Computed values

At the DFT-r2SCAN level, PdRhBa₆ (P3̄1c) shows a volume per atom of 48.7 Å^3/atom.

According to DFT-r2SCAN, RhVNbTa (P4mm) has a Vzz(Rh) of -8.51 ×10²¹ V/m² and a quadrupole asymmetry parameter for rhodium of 0.00.

According to HSE06+SOC, a germanium/Si₀.₅Ge₀.₅ heterostructure grown on Si(110) has a conduction band discontinuity ΔEc (positive if higher in Si₀.₅Ge₀.₅) of -0.034 eV, a valence band discontinuity ΔEv (positive if higher in Ge) of 0.554 eV, a calculated bandgap of Ge of 0.173 eV and a calculated bandgap of Si₀.₅Ge₀.₅ of 0.693 eV.

According to DFT-r2SCAN, Sn₂Sc₂Sr₂O (I4/mmm) has a 2p orbital population per O atom (occupied states) of 5.1 and a centroid of the occupied O 2p PDOS (EF = 0) of -5.51 eV.

According to DFT-r2SCAN, As on Ge's site next to interstitial F in diamond-cubic Ge (Fd-3m) has an Eb (As_Ge⁺ + Fᵢ⁻ → (As_Ge–Fᵢ)⁰, isolated defects minus complex) of 0.45 eV.

According to DFT-r2SCAN, the (100) surface of BaCaV2O7 (Pnma) (ending in O over Ba, from the bulk band edges) has a CBM depth below vacuum of 3.13 eV.

According to r²SCAN+U, Cr5O12 (R-3) has a max. atomic moment of 2.28 Bohr magnetons, a magnetization of 0.00 T and an energy by which FM order is favored over the best competing order of -16 meV per magnetic atom.

At the r²SCAN+rVV10 level, Ge₃Te₂Se (P3m1) (at T = 600 K) shows a κL,a of 1.2 W m⁻¹ K⁻¹, a lattice thermal conductivity along the b axis of 1.2 W m⁻¹ K⁻¹ and a lattice part of the thermal conductivity along c of 0.67 W m⁻¹ K⁻¹.